At the DFT (r2SCAN) level, Zr in place of Ga at the interface of Pt(110) on β-Ga2O3(100) (0.94×10¹⁴ per cm²) (remark: the reference site may not be converged; an idealized interface; this method failed its lab check on Si and Ge) shows an E_seg from bulk β-Ga2O3 of -1.34 eV. According to hybrid DFT (HSE06), Sb in place of Si at the interface of TiSi(001) on Si(111) (1.95×10¹⁴ per cm²) (remark: the contact is strongly strained; an idealized interface; the same calculation in r2SCAN failed its lab check) has a segregation energy from bulk Si of -1.01 eV, an interfacial segregation energy relative to bulk TiSi of -1.06 eV and a dopant energy difference (TiSi interior minus Si interior) of 0.05 eV. At the DFT (r2SCAN) level, the AlAs/GaAs(001) heterojunction with an interfacial Se_As defect (1.56×10¹⁴ per cm²) shows an interfacial segregation energy relative to bulk GaAs of -0.07 eV, an interfacial segregation energy relative to bulk AlAs of 0.04 eV and a dopant energy in bulk AlAs relative to bulk GaAs of -0.11 eV. According to DFT (r2SCAN), carbon impurity on the Si site at an abrupt Si(001)/SiO2 interface (0.42×10¹⁴ per cm²) (remark: an idealized interface; this method failed its lab check) has a segregation energy from bulk Si of -0.93 eV and an upward shift of the SiO2 band edges relative to silicon caused by the dopant of -0.02 eV. According to DFT (r2SCAN), Cl as an interstitial at the interface of NiGe(212) on Ge(001) (1.55×10¹⁴ per cm²) (remark: another sort of site lies lower; the contact is strongly strained; an idealized interface; this method failed its lab check) has a segregation energy from bulk Ge of -2.08 eV, an interfacial segregation energy relative to bulk NiGe of -3.16 eV and a dopant energy difference (NiGe interior minus Ge interior) of 1.08 eV.